Boltzmann equation in r²SCAN+rVV10 run on orthorhombic Mg3CdSb8 in C222, No. 21, temperature: 300 finished: mean lattice thermal conductivity at 300 K by the Boltzmann equation in r2SCAN = 2.12 W/(m K), lattice thermal conductivity in its worst direction at 300 K by the Boltzmann equation in r2SCAN = 1.59 W/(m K), ratio of the best direction's lattice thermal conductivity to the worst's at 300 K by the Boltzmann equation in r2SCAN = 1.64, mean width of the phonons, as a share of their frequency, at 300 K by the Boltzmann equation in r2SCAN = 1.32 %, share of the lattice thermal conductivity that is tunnelling between modes at 300 K by the Boltzmann equation in r2SCAN = 3.52 %
Boltzmann equation in r²SCAN+rVV10 run on ZnAlAsSe in R3m, temperature: 300, grain: 20 finished: mean lattice thermal conductivity at 300 K by the Boltzmann equation in r2SCAN = 18.94 W/(m K), lattice thermal conductivity in its worst direction at 300 K by the Boltzmann equation in r2SCAN = 16.57 W/(m K), ratio of the best direction's lattice thermal conductivity to the worst's at 300 K by the Boltzmann equation in r2SCAN = 1.21, mean width of the phonons, as a share of their frequency, at 300 K by the Boltzmann equation in r2SCAN = 0.63 %, share of the lattice thermal conductivity that is tunnelling between modes at 300 K by the Boltzmann equation in r2SCAN = 0.33 %, mean lattice thermal conductivity in r2SCAN with dispersion forces at 300 K in grains of 20 nm = 4.55 W/(m K)